magnesium rhenium nitride Mg4ReN5 [I4, tetragonal] | HSE06 | calculated direct band gap: 2.34 eV | calculated electronic band gap E_g with SOC included: 2.16 eV | calculated minimum vertical band gap in the presence of SOC: 2.23 eV
AsBrS [P21/c, monoclinic] | HSE06 | calculated direct band gap: 2.92 eV | calculated electronic band gap E_g with SOC included: 2.76 eV [experiment: AsBrS (phase not stated): band gap = 2.5 eV (thermal gap from conductivity, conductivity versus temperature)]